formula & space group & system & method & V/N [Å³/atom] \\
\hline
monoclinic Sn2PbSi5 & Cm & - & HSE06 & 25.6 \\
SnBrI & Pnma & +0.5% biaxial strain in the (001) plane & rVV10 & 34.9 \\
monoclinic LaYGaGe & C2 & - & HSE06 & 25.5 \\
monoclinic Mg2Ti2Se5 & P21/m & - & r2SCAN+rVV10 & 20.4 \\
orthorhombic CrAu2 & Pnma & at 6 GPa & PBEsol & 15.5 \\
tetragonal aluminum niobate (AlNbO4) & I-4m2 & initial space group Imm2 & r2SCAN+D3(BJ) & 11.3 \\
MgRuAl & I4mm & - & r²SCAN & 15.4 \\
orthorhombic CaCd2In & Cmcm & - & r²SCAN & 25.2 \\
monoclinic Na2BaSrB2O6 & C2/m & 60% unlike-species pairs, C2/m ordering & SevenNet-l3i5 (machine-learned potential) & 13.4 \\
orthorhombic La3Pd2Si3 & Cmcm & - & r²SCAN & 23.4 \\
InAl3N2As2 & P3m1 & -1% biaxial strain in the (11-20) plane & PBEsol & 17.3 \\
cubic Cr2Ni & Fd-3m & - & optPBE-vdW & 11.8 \\